DFT results

According to r2SCAN with HSE06 band edges, the O self-interstitial in Ba1 Cl1 N1 O3 [Pnma, No. 62] (remark: further charges may be stable) has an emission width at 300 K (electron capture at charge +1) of 0.60 eV.